{"formula": "Ba2CaCuGa2F14", "sg": "C2/c, monoclinic", "xc": "r2SCAN+U", "energy above hull [meV/atom]": 0.0, "density [g/cm³]": 4.85}
{"formula": "LaMg2(10-11) surface", "sg": "P63/mmc, hexagonal", "case": "terminated by a half layer of Mg, with Mg beneath", "xc": "r2SCAN", "work function [eV]": 3.45}
{"formula": "HfCuAg2", "sg": "Fm-3m, cubic", "xc": "r2SCAN", "density [g/cm³]": 11.33, "energy above competing phases [meV/atom]": 221, "cohesive energy [eV/atom]": 3.88, "states at Fermi level [per eV per atom]": 0.64}
{"formula": "NaLi3SiO4", "sg": "I41/a", "case": "Li on Si's site, in the growth that favours it most", "xc": "r2SCAN with HSE06 band edges", "formation energy with Fermi level at valence band top (charge +2) [eV]": 1.06, "formation energy with Fermi level at valence band top (charge +1) [eV]": 1.91, "formation energy with Fermi level at valence band top (charge 0) [eV]": 3.49, "formation energy with Fermi level at valence band top (charge -1) [eV]": 5.78, "formation energy with Fermi level at valence band top (charge -2) [eV]": 8.20, "formation energy with Fermi level at valence band top (charge -3) [eV]": 12.71}
{"formula": "In3GaAs2Sb2", "sg": "Pmm2", "case": "+1.5% biaxial strain in the (001) plane", "xc": "r2SCAN", "lattice constant a [Å]": 4.460, "lattice constant b [Å]": 4.481, "lattice constant c [Å]": 12.28, "density [g/cm³]": 5.464, "mean distance to the nearest neighbour [Å]": 2.683, "shortest distance from As to its first shell of neighbours [Å]": 2.574}
{"formula": "Ba3Sc2ZrO9", "sg": "P-3m1", "case": "Lu substituting for Sc, 1 in 4", "xc": "AM05", "density of states within about 0.4 eV of the Fermi level [states/eV per atom]": 0.830}
{"formula": "La2MoO6", "sg": "I-42m, tetragonal", "case": "at 3 gigapascals", "xc": "HSE06+BSE", "remark": "doubtful", "binding energy of the lowest direct exciton [eV]": 1.289}
{"formula": "C16H15N3O", "sg": "P-1, triclinic", "xc": "r2SCAN+rVV10", "electrons per atom (filled shells, N 2p)": 3.7, "band centre from the valence band top (filled shells, N 2p) [eV]": -6.13}
{"formula": "Ba4YMn3O12", "sg": "R-3m, rhombohedral", "xc": "r2SCAN", "energy of formation [eV/atom]": -2.76}
{"formula": "CsKNa2Se2", "sg": "P4mm, tetragonal", "case": "at the lattice parameters of CsKNa2S2", "xc": "HSE06", "mean distance to the nearest neighbour [Å]": 3.033, "mean distance from the Se site to its 4 nearest neighbours [Å]": 2.855}
{"formula": "La5N4F", "sg": "Immm", "xc": "r2SCAN", "wavelength (dip in reflectance) [nm]": 660, "reflectance (dip in reflectance) [%]": 4}
{"formula": "K2TlBO3", "sg": "Pmmn, orthorhombic", "xc": "r2SCAN shifted to the HSE06 gap", "refractive index at long wavelengths": 1.85, "electronic permittivity": 3.41, "refractive index at 589 nm": 1.90, "birefringence at long wavelengths": 0.143, "birefringence at 589 nm": 0.166, "Abbe number": 19}
{"formula": "Ag2CdSiSe2S2", "sg": "C2, monoclinic", "case": "N substituting for S", "xc": "HSE06", "transition level above valence band (0/-1) [eV]": 0.44, "transition level below conduction band (0/-1) [eV]": 1.28}
{"formula": "rock-salt SrTe", "sg": "Fm-3m", "xc": "MS2", "isotropic shear modulus [GPa]": 22.4, "isotropic Young's modulus [GPa]": 55.4, "isotropic Poisson's ratio": 0.239, "elastic constant C11 [GPa]": 85.1, "elastic constant C12 [GPa]": 10.6, "elastic constant C13 [GPa]": 10.6}
{"formula": "Cu8O7(110) surface", "sg": "Cm, monoclinic", "case": "O-terminated, with 2 Cu and O beneath", "xc": "r2SCAN", "work function [eV]": 5.11}
{"formula": "orthorhombic CaH2", "case": "Fe substituting for Ca, Δμ at the growth limit of lowest defect ΔHf", "xc": "r2SCAN with HSE06 band edges", "remark": "further charges may be stable", "formation energy with Fermi level in mid gap [eV]": 3.14}
{"formula": "ZrAgSn", "sg": "P-62m", "xc": "N12", "volume [Å³/atom]": 20.3}
{"formula": "Co2GeB", "sg": "P-6m2", "xc": "r2SCAN", "energy of formation [eV/atom]": 0.08}
{"formula": "β-MoGe2", "case": "[001]–[100] shear strain: +3%", "xc": "PET-MAD-S 1.6 (machine-learned potential)", "lowest optical phonon at the zone centre (negative if imaginary) [cm⁻¹]": 178.0}
{"formula": "Li7Nb8O24", "sg": "P1, triclinic", "xc": "r2SCAN", "energy above hull [meV/atom]": 42, "cohesive energy [eV/atom]": 6.08, "density [g/cm³]": 4.58}
{"formula": "AgScSe2", "sg": "Cm, monoclinic", "xc": "r2SCAN", "mean electron mass [m_e]": 1.40}
{"formula": "BiAsSe2Te", "sg": "R-3m, rhombohedral", "xc": "mBEEF", "remark": "doubtful: it includes the strain energy of another functional's geometry", "energy of formation [eV/atom]": -0.08}
{"formula": "ZrTiSe3Te", "sg": "Cm, monoclinic", "xc": "r2SCAN+rVV10", "volume [Å³/atom]": 25.4}
{"formula": "SrRhZnGe2", "sg": "I-4m2, tetragonal", "xc": "r2SCAN", "electrons per atom (filled shells, Rh 4d)": 8.5, "band centre from the Fermi level (filled shells, Rh 4d) [eV]": -2.39, "electrons per atom (filled shells, Zn 3d)": 9.9, "band centre from the Fermi level (filled shells, Zn 3d) [eV]": -7.66, "electrons per atom (filled shells, Ge 4s)": 1.6, "band centre from the Fermi level (filled shells, Ge 4s) [eV]": -8.91}
{"formula": "Ca5Au6Ga4", "sg": "Cm, monoclinic", "xc": "r2SCAN", "nearest neighbours (Au–Ga) [Å]": 2.56, "nearest neighbours (Ca–Au) [Å]": 3.06, "nearest neighbours (Ca–Ga) [Å]": 3.09}
{"formula": "Y4Au3Si", "sg": "Pmm2, orthorhombic", "xc": "r2SCAN", "states at the Fermi level [per eV per atom]": 0.56}
{"formula": "WSi2(110) [I4/mmm]/LaNbO4(010) [C2/c] interface, coincidence cell 2", "xc": "r2SCAN+rVV10", "shortest distance across [Å]": 1.76, "interface dipole [eV]": 1.00}
{"formula": "NbV2S(010) surface", "sg": "Cmcm, orthorhombic", "case": "S-terminated, with 2 V beneath", "xc": "r2SCAN", "outer atoms move out from slab middle (S) [Å]": 0.02}
{"formula": "Ti4CrFe3", "sg": "P4/mmm", "xc": "r2SCAN", "field gradient Vzz (Cr) [×10²¹ V/m²]": 3.20, "field gradient's asymmetry (Cr)": 0.00, "quadrupole coupling size (Cr) [MHz]": 11.6, "highest NQR line (Cr) [MHz]": 5.80}
{"formula": "Li2SnI4", "sg": "C2/m, monoclinic", "xc": "rev-vdW-DF2", "theoretical smallest direct gap [eV]": 2.498}
{"formula": "Sr2Pd4Sn3As", "sg": "P-4m2, tetragonal", "xc": "r2SCAN", "absorption of a small sphere in water (400 to 700 nm) [μm²/μm³]": 35, "absorption of a small sphere in water (700 to 1350 nm) [μm²/μm³]": 4.1}
{"formula": "ScHfSnC", "sg": "P-3m1, trigonal", "xc": "r2SCAN", "plasma frequency [eV]": 4.11, "rms Fermi velocity [×10⁵ m/s]": 5.23, "resistivity times mean free path [×10⁻¹⁶ Ω m²]": 18.3, "lowest plasma frequency [eV]": 1.80, "highest plasma frequency [eV]": 4.87, "resistivity times mean free path along best axis [×10⁻¹⁶ Ω m²]": 13.5}